Calculated properties

- hexagonal Hf4ZnGaC2 (P-6m2): DFT-r2SCAN per-atom electron population of the occupied Ga(4p) states 2.2, occupied Ga 4p band centre relative to EF -2.19 eV, per-atom electron population of the occupied C(2p) states 3.3, occupied C 2p band centre relative to EF -3.46 eV
- trigonal YPd2AgGa2 (P-3m1): DFT-r2SCAN per-atom electron population of the occupied Y(4d) states 1.9, occupied Y 4d band centre relative to EF -2.51 eV, per-atom electron population of the occupied Pd(4d) states 9.3, occupied Pd 4d band centre relative to EF -3.43 eV, per-atom electron population of the occupied Ag(4d) states 9.7, occupied Ag 4d band centre relative to EF -5.26 eV
- tetragonal K2Sc2P2O (I4/mmm): DFT-r2SCAN per-atom electron population of the occupied O(2p) states 5.0, oxygen 2p band centre (filled states only, valence band top at zero) -4.90 eV
- rhombohedral Ca2AgRh3O8 (R3m): DFT-r2SCAN per-atom electron population of the occupied Ag(4d) states 9.8, silver 4d band centre (filled states only, valence band top at zero) -2.52 eV, per-atom electron population of the occupied Rh(4d) states 7.1, rhodium 4d band centre (filled states only, valence band top at zero) -2.80 eV, per-atom electron population of the occupied O(2p) states 5.0, oxygen 2p band centre (filled states only, valence band top at zero) -3.89 eV
- monoclinic RbZnInAs2 (C2/m): r²SCAN+rVV10 per-atom electron population of the occupied Rb(4p) states 6.0, rubidium 4p band centre (filled states only, valence band top at zero) -11.89 eV, per-atom electron population of the occupied Zn(3d) states 10, zinc 3d band centre (filled states only, valence band top at zero) -7.17 eV, per-atom electron population of the occupied In(5s) states 1.1, indium 5s band centre (filled states only, valence band top at zero) -6.14 eV
- tetragonal MgZrAu2 (P4/mmm): DFT-r2SCAN per-atom electron population of the occupied Zr(4d) states 3.2, occupied Zr 4d band centre relative to EF -2.36 eV, per-atom electron population of the occupied Au(5d) states 9.7, occupied Au 5d band centre relative to EF -5.14 eV
- tetragonal La5Zn4Sn (P4/mmm): DFT-r2SCAN per-atom electron population of the occupied La(5d) states 2.6, occupied La 5d band centre relative to EF -1.58 eV, per-atom electron population of the occupied La(4f) states 0.2, occupied La 4f band centre relative to EF -0.99 eV, per-atom electron population of the occupied Zn(3d) states 9.9, occupied Zn 3d band centre relative to EF -7.15 eV
- monoclinic ZnPuF5 (C2/c): r²SCAN+U per-atom electron population of the occupied Zn(3d) states 10, zinc 3d band centre (filled states only, valence band top at zero) -5.58 eV, per-atom electron population of the occupied Pu(6d) states 0.9, plutonium 6d band centre (filled states only, valence band top at zero) -5.83 eV, per-atom electron population of the occupied Pu(5f) states 5.2, plutonium 5f band centre (filled states only, valence band top at zero) -0.39 eV
- monoclinic W5Mo7 (P2/m): DFT-r2SCAN per-atom electron population of the occupied W(5d) states 4.9, occupied W 5d band centre relative to EF -3.13 eV, per-atom electron population of the occupied Mo(4d) states 5.2, occupied Mo 4d band centre relative to EF -3.05 eV
- Cr2FeRhN (Pmm2): DFT-r2SCAN per-atom electron population of the occupied Cr(3d) states 4.8, occupied Cr 3d band centre relative to EF -2.24 eV, per-atom electron population of the occupied Fe(3d) states 6.4, occupied Fe 3d band centre relative to EF -3.66 eV, per-atom electron population of the occupied Rh(4d) states 8.4, occupied Rh 4d band centre relative to EF -2.47 eV
- triclinic C15H15NO4S (P-1): r²SCAN+rVV10 per-atom electron population of the occupied C(2p) states 2.8, carbon 2p band centre (filled states only, valence band top at zero) -4.74 eV, per-atom electron population of the occupied H(1s) states 0.7, hydrogen 1s band centre (filled states only, valence band top at zero) -5.52 eV, per-atom electron population of the occupied O(2p) states 4.6, oxygen 2p band centre (filled states only, valence band top at zero) -3.90 eV
- AgInF4 (Cmmm): DFT-r2SCAN per-atom electron population of the occupied Ag(4d) states 9.9, silver 4d band centre (filled states only, valence band top at zero) -0.74 eV, per-atom electron population of the occupied In(5s) states 0.4, indium 5s band centre (filled states only, valence band top at zero) -6.85 eV, per-atom electron population of the occupied In(5p) states 0.5, indium 5p band centre (filled states only, valence band top at zero) -5.23 eV
- orthorhombic ordered Cs0.75K0.25Pb (Cmcm): DFT-r2SCAN per-atom electron population of the occupied Pb(6p) states 2.9, lead 6p band centre (filled states only, valence band top at zero) -1.27 eV
- tetragonal Rb2GeBr5Cl (I4mm): r²SCAN+rVV10 per-atom electron population of the occupied Rb(4p) states 6.0, rubidium 4p band centre (filled states only, valence band top at zero) -9.31 eV, per-atom electron population of the occupied Ge(4s) states 1.2, germanium 4s band centre (filled states only, valence band top at zero) -8.97 eV, per-atom electron population of the occupied Ge(4p) states 2.1, per-atom electron population of the occupied Br(4p) states 5.4
- BaCuSn4 (Cmcm): DFT-r2SCAN per-atom electron population of the occupied Ba(5p) states 6.0, occupied Ba 5p band centre relative to EF -13.97 eV, per-atom electron population of the occupied Cu(3d) states 9.7, occupied Cu 3d band centre relative to EF -3.63 eV, per-atom electron population of the occupied Sn(5s) states 1.7, occupied Sn 5s band centre relative to EF -7.00 eV
- monoclinic ordered La3PSe1.5S0.5 (C2/m): r²SCAN+rVV10 per-atom electron population of the occupied La(5d) states 2.0, per-atom electron population of the occupied La(4f) states 0.2, occupied La 4f band centre relative to EF -2.44 eV, per-atom electron population of the occupied P(3p) states 3.7, occupied P 3p band centre relative to EF -2.71 eV, per-atom electron population of the occupied Se(4p) states 4.5
- monoclinic Cs2K3NpO6 (C2/m): DFT-r2SCAN per-atom electron population of the occupied Cs(5p) states 5.9, cesium 5p band centre (filled states only, valence band top at zero) -7.37 eV, per-atom electron population of the occupied K(3p) states 6.0, potassium 3p band centre (filled states only, valence band top at zero) -12.70 eV, per-atom electron population of the occupied Np(6d) states 1.8, neptunium 6d band centre (filled states only, valence band top at zero) -2.53 eV
- tetragonal Ba2Pd (I4_1/amd): DFT-r2SCAN per-atom electron population of the occupied Ba(5p) states 6.0, occupied Ba 5p band centre relative to EF -14.30 eV, per-atom electron population of the occupied Pd(4d) states 9.7, occupied Pd 4d band centre relative to EF -2.85 eV
- orthorhombic Hf2Pd3 (Cmcm): DFT-r2SCAN per-atom electron population of the occupied Hf(5d) states 2.8, occupied Hf 5d band centre relative to EF -2.85 eV, per-atom electron population of the occupied Pd(4d) states 9.2, occupied Pd 4d band centre relative to EF -3.75 eV
- Y2Pt6P (R-3m): DFT-r2SCAN per-atom electron population of the occupied Y(4d) states 2.0, occupied Y 4d band centre relative to EF -3.51 eV, per-atom electron population of the occupied Pt(5d) states 8.9, occupied Pt 5d band centre relative to EF -3.76 eV, per-atom electron population of the occupied P(3p) states 3.4, occupied P 3p band centre relative to EF -6.25 eV
- tetragonal LaCu2Zn4 (I4/mmm): DFT-r2SCAN per-atom electron population of the occupied Zn(3d) states 9.9, occupied Zn 3d band centre relative to EF -7.70 eV
- trigonal BiGeSbO6 (P312): DFT-r2SCAN per-atom electron population of the occupied Ge(4p) states 0.9, germanium 4p band centre (filled states only, valence band top at zero) -5.07 eV, per-atom electron population of the occupied Sb(5s) states 0.7, antimony 5s band centre (filled states only, valence band top at zero) -8.58 eV, per-atom electron population of the occupied Sb(5p) states 1.1, antimony 5p band centre (filled states only, valence band top at zero) -5.16 eV
- MgIr2Sn (P4/mmm): DFT-r2SCAN per-atom electron population of the occupied Ir(5d) states 8.4, occupied Ir 5d band centre relative to EF -2.62 eV, per-atom electron population of the occupied Sn(5s) states 1.3, occupied Sn 5s band centre relative to EF -8.96 eV, per-atom electron population of the occupied Sn(5p) states 2.9, occupied Sn 5p band centre relative to EF -4.67 eV
- monoclinic LaSn3S6 (P2_1/m): r²SCAN+rVV10 per-atom electron population of the occupied La(5d) states 1.8, per-atom electron population of the occupied La(4f) states 0.2, occupied La 4f band centre relative to EF -2.50 eV, per-atom electron population of the occupied Sn(5s) states 1.5, occupied Sn 5s band centre relative to EF -7.07 eV, per-atom electron population of the occupied Sn(5p) states 1.8
- monoclinic C10H10N2S6Zn (C2/c): r²SCAN+rVV10 per-atom electron population of the occupied C(2p) states 2.9, carbon 2p band centre (filled states only, valence band top at zero) -5.65 eV, per-atom electron population of the occupied S(3p) states 4.1, sulfur 3p band centre (filled states only, valence band top at zero) -2.69 eV
- monoclinic Ba3CuPtO6 (C2/c): r²SCAN+U per-atom electron population of the occupied Ba(5p) states 5.8, barium 5p band centre (filled states only, valence band top at zero) -11.48 eV, per-atom electron population of the occupied Cu(3d) states 9.2, copper 3d band centre (filled states only, valence band top at zero) -4.05 eV, per-atom electron population of the occupied Pt(5d) states 7.7, platinum 5d band centre (filled states only, valence band top at zero) -3.62 eV
- monoclinic BaSn2O3 (C2/m): r²SCAN+rVV10 per-atom electron population of the occupied Ba(5p) states 5.9, barium 5p band centre (filled states only, valence band top at zero) -13.57 eV, per-atom electron population of the occupied Sn(5s) states 1.4, tin 5s band centre (filled states only, valence band top at zero) -6.00 eV, per-atom electron population of the occupied Sn(5p) states 1.4, tin 5p band centre (filled states only, valence band top at zero) -4.38 eV
- Ir2HfSn (P63/mmc): DFT-r2SCAN per-atom electron population of the occupied Hf(5d) states 2.9, occupied Hf 5d band centre relative to EF -2.78 eV, per-atom electron population of the occupied Ir(5d) states 8.1, occupied Ir 5d band centre relative to EF -2.99 eV, per-atom electron population of the occupied Sn(5s) states 1.3, occupied Sn 5s band centre relative to EF -8.60 eV
- Ca2Pt2Ag (Immm): DFT-r2SCAN per-atom electron population of the occupied Pt(5d) states 9.4, occupied Pt 5d band centre relative to EF -2.94 eV, per-atom electron population of the occupied Ag(4d) states 9.9, occupied Ag 4d band centre relative to EF -4.92 eV
- tetragonal Ba2MnNbO6 (I4/mmm): r²SCAN+U per-atom electron population of the occupied O(2p) states 5.1, oxygen 2p band centre (filled states only, valence band top at zero) -2.85 eV
- tetragonal CeBiNSe2 (P4/nmm): r²SCAN+rVV10 per-atom electron population of the occupied Ce(5d) states 1.8, cerium 5d band centre (filled states only, valence band top at zero) -2.71 eV, per-atom electron population of the occupied Ce(4f) states 1.0, cerium 4f band centre (filled states only, valence band top at zero) -1.11 eV, per-atom electron population of the occupied Bi(6s) states 1.9, bismuth 6s band centre (filled states only, valence band top at zero) -10.62 eV
- triclinic RbAg2IBr6 (P1): r²SCAN+rVV10 per-atom electron population of the occupied Rb(4p) states 6.0, rubidium 4p band centre (filled states only, valence band top at zero) -10.05 eV, per-atom electron population of the occupied Ag(4d) states 9.9, silver 4d band centre (filled states only, valence band top at zero) -2.45 eV, per-atom electron population of the occupied I(5p) states 4.3, iodine 5p band centre (filled states only, valence band top at zero) -4.05 eV